Computed values

Crystal	Symmetry	Theory	Static permittivity
monoclinic BiSbIn2S6	Pm	r2SCAN	47.0
monoclinic Y3LaS6	P21/m	r2SCAN	15.7
orthorhombic V2Cu3PbO8Cl2	Ibam	r2SCAN and HSE06	15.2
CaAl2Sb2O7	R32	r2SCAN	8.2
monoclinic SnCaNa2STe3	Cm	r2SCAN	6.9
Rb3SmP2S8	P21	r2SCAN and r2SCAN+rVV10	7.8
triclinic In2Cs4S5	P-1	r2SCAN and r2SCAN+rVV10	9.2
trigonal Al2CaC2	P-3m1	r2SCAN	17.6